DFT results

With MN15-L, we obtain for Zr₄IrRh₃As₄ in P4̄3m, No. 215 an electron band mass of 1.96 m_0. With MS0, we obtain for ZrSnSSe₃ in Pm, No. 6 an electron band mass of 0.80 m_0. With GGA-PBEsol, we obtain for CsLiCdO2 in C2/m an electron band mass of 0.33 m_0. Calculations on FrTcF₈ in P4/nmm, No. 129 with r²SCAN yield an electron band mass of 12.00 m_0.